Calculated properties

Compound  Symmetry  Functional  Energy above the convex hull [meV atom⁻¹]  Atomisation energy per atom [eV atom⁻¹]  DOS(EF) [per eV per atom]  γ_bare [mJ/(mol K²)]  ρ [g/cc]
In2Ti6C  Fm-3m  r²SCAN  30  4.92  0.81  17.10  5.87